Simulation summary

At the band alignment in G0W0 (on r²SCAN's bands) level, Mg2HgZnSe4(1 1 0) surface (space group I-42m) (remark: from the mean of two faces 0.4 eV apart) shows a surface ionisation energy by G0W0 at the most stable face of 7.14 eV and a surface electron affinity by G0W0 of 4.59 eV.